First-principles data

PBEsol predicts that Sr2SnTe3 in #164 (constrained to the Ca2SnTe3 lattice) has a shear modulus (Hill average) of 26.40 GPa, a Young's modulus (Hill average) of 68.65 GPa, an elastic constant C11 of 90.15 GPa, an elastic constant C12 of 29.41 GPa and an elastic constant C13 of 49.93 GPa. HSE06 gives LaIrPdSb2 in #129 a calculated band gap of 0.00 eV. r²SCAN predicts that NpFeCoP2 in #119 has a mean Bader charge (Np) of 1.49 e, a mean Bader charge (Fe) of 0.20 e, a mean Bader charge (Co) of 0.02 e and a mean Bader charge (P) of -0.86 e. r2SCAN+U gives RbK2PuI6 in #146 a mean Bader basin volume (Rb) of 30.9 Å³, a mean Bader basin volume (K) of 23.9 Å³, a mean Bader basin volume (Pu) of 23.3 Å³ and a mean Bader basin volume (I) of 59.6 Å³.